r2SCAN gives Bi2GeO5 (space group Cmc2_1) a unit-cell volume of 469.8 Å³ and a number of atoms in the cell of 32. r2SCAN predicts that CsLiPdF6 (space group P312) has a unit-cell volume of 157.1 Å³, a number of formula units Z of 1 and a volume per atom of 17.45 Å³. PET-OMAD-S (machine-learned potential) gives antiperovskite Sr3NSb (space group Pm-3m) a unit-cell volume (5 atoms) of 135.1 Å³. r2SCAN gives Na3Mg2Cd4P5 (space group R-3m) a unit-cell volume (hexagonal axes) of 912.7 Å³ and a number of atoms in the cell of 42.